SevenNet-l3i5 (machine-learned potential) predicts that Be2HgZnSe4 (space group Cm) has a cell volume V of 354.9 Å³ and a number of formula units Z of 2. revPBE gives B2 YZn (space group Pm-3m, No. 221) a unit-cell volume of 46.77 Å³ and a number of formula units Z of 1. r2SCAN+SOC gives Cs2KRbAu2P2 (space group Pm) a volume of the unit cell of 262.0 Å³ and a number of formula units Z of 1. PBEsol gives SrGeCO (space group P3m1, No. 156) a cell volume (4 atoms) of 74.59 Å³ and a volume per atom of 18.65 Å³. r²SCAN predicts that ZnCN2 (zinc carbodiimide) (space group Cmc2_1, No. 36) has a unit cell volume (16 atoms) of 209.3 Å³. r2SCAN+rVV10 predicts that TlSe-type InGaSe2 (space group I4/mcm, No. 140) has a cell volume V of 404.5 Å³, a number of formula units Z of 4 and a volume per atom of 25.28 Å³. PBE gives Pt6InBi (space group P4/mmm) a unit-cell volume of 138.4 Å³ and a number of atoms in the cell of 8. r²SCAN predicts that Fe5B6 (space group Cmmm, No. 65) has a unit-cell volume of 173.1 Å³ and a number of atoms in the cell of 22. PBEsol gives BaSrCdTeO6 (space group Cm, No. 8) a cell volume V of 282.4 Å³ and a number of formula units Z of 2. r²SCAN gives RuIr2Te6 (space group C2/m, No. 12) a unit cell volume (Z = 2) of 432.5 Å³ and a volume per atom of 24.03 Å³. PBEsol gives Mg3AlGaO6 (space group Cm) a unit cell volume of 239.1 Å³ and a number of atoms in the cell of 22. HSE06 gives MoCrAs2P2 (space group Cm, No. 8) a volume of the conventional unit cell (12 atoms) of 173.0 Å³ and a volume per atom of 14.41 Å³. r²SCAN gives CsRb2ScP2O8 (space group P-3m1, No. 164) a conventional cell volume (Z = 1) of 217.0 Å³. optB88-vdW predicts that Ta4Nb4InSe3 (space group P4mm, No. 99) has a cell volume of 228.7 Å³ and a number of atoms in the cell of 12. PET-OMat-S (machine-learned potential) gives Hf5ZrO3 (space group P31m, No. 157) a cell volume (9 atoms) of 140.1 Å³. EAM (force field) predicts that α-tantalum metal has a conventional cell volume of 36.02 Å³, a number of atoms in the cell of 2 and a volume per atom of 18.01 Å³. MACE-MPA-0 (machine-learned potential) predicts that ordered Cs0.5RbNa1.5As (space group R-3m, No. 166) has a unit cell volume (hexagonal axes) of 973.1 Å³, a number of atoms in the cell of 24 and a volume per atom of 40.54 Å³. MS-PBEl gives BaAu2GaGe (space group I-4m2, No. 119) a volume of the unit cell (Z = 2) of 229.7 Å³. r2SCAN+rVV10 predicts that Ag3In3Te4I4 (space group P-4, No. 81) has a cell volume of 508.6 Å³, a number of atoms in the cell of 14 and a volume per atom of 36.33 Å³. PET-OMat-S (machine-learned potential) gives Mg3La3IrPd2 (space group P-62m, No. 189) a unit-cell volume (9 atoms) of 214.0 Å³ and a volume per atom of 23.78 Å³. MACE-MPA-0 (machine-learned potential) predicts that Na2Nb2Se3Te (space group P3m1) has a volume of the unit cell (8 atoms) of 174.4 Å³. PBE predicts that ordered PtGe0.5Si0.5 (space group Pmma, No. 51) has a conventional cell volume (8 atoms) of 125.0 Å³. PET-OMat-S (machine-learned potential) predicts that ZrN (zirconium mononitride) (space group P-6m2, No. 187) has a unit-cell volume (Z = 1) of 24.89 Å³. PBEsol predicts that Nb5C2N3 (space group R-3m) has a conventional cell volume (hexagonal axes) of 321.9 Å³, a number of atoms in the cell of 30 and a volume per atom of 10.73 Å³.